Simulation summary

DFT-r2SCAN gives the 121Sb Mössbauer effect in RbNa2SbF6 [R3, No. 146] an isomer shift against InSb (Sb) of -7.51 mm/s, a quadrupole coupling (Sb) of 10.52 mm/s, a field gradient Vzz (Sb) of -24.0 ×10²¹ V/m² and a field gradient's asymmetry (Sb) of 0.00.
TM predicts that a freestanding sheet of Ni5SnSe2 [I4/mmm, No. 139] (1 layer) (remark: doubtful: it includes the strain energy of another functional's geometry) has a formation energy of -0.29 eV/atom.
DFT-r2SCAN gives Pd5CdP [P4/mmm, No. 123] a states at the Fermi level per eV per atom of its element (Pd 4d) of 0.20, a states at the Fermi level per eV per atom of its element (Cd 4d) of 0.017 and a states at the Fermi level per eV per atom of its element (P 3p) of 0.39.
r2SCAN+U predicts that CaCo(PO4)2 [C2/m, No. 12] has a field gradient Vzz (Ca) of -3.55 ×10²¹ V/m², a field gradient's asymmetry (Ca) of 0.84, a quadrupole coupling size (Ca) of 3.50 MHz, a highest NQR line (Ca) of 0.694 MHz, a field gradient Vzz (Co) of 14.1 ×10²¹ V/m² and a field gradient's asymmetry (Co) of 0.28.